[r2SCAN] RhY5 in C2/m: K0 = 48 GPa
[r2SCAN+rVV10] CuYSrTe3 in Cmcm: K0 = 44 GPa
[PBEsol] Al4Ni3Ru in P4/mmm: K0 = 182 GPa
[r2SCAN] Li8Hg in I4/mmm: K0 = 18 GPa
[PET-OMat-S (machine-learned potential)] RuCo2CuRh2Al6 in Pmm2: K0 = 170 GPa
[r2SCAN] Mg2Rh3Sb in P-3m1: K0 = 155 GPa
[r2SCAN+U] TiCr2O5 in Cmcm: K0 = 191 GPa
[r2SCAN] Cu4Au4Ge in I4/mmm: K0 = 140 GPa